| crystal | space group | functional | result |
|---|---|---|---|
| cubic Cd2Pt2Mg3Sc5 | F-43m, No. 216 | r2SCAN meta-GGA | unit cell volume (96 atoms) 2084 Å³ |
| trigonal tantalum heminitride | P-3m1, No. 164 | PET-MAD-S 1.6 (machine-learned potential) | unit cell volume 40.11 Å³; number of formula units Z 1 |
| orthorhombic Zn5AlY4 | Amm2, No. 38 | PET-MAD-S 1.6 (machine-learned potential) | unit cell volume (20 atoms) 430.4 Å³ |
| cubic Pb2LiNaF6 | Fm-3m, No. 225 | r2SCAN+rVV10 | cell volume V 494.0 Å³; number of formula units Z 4; volume per atom 12.35 Å³ |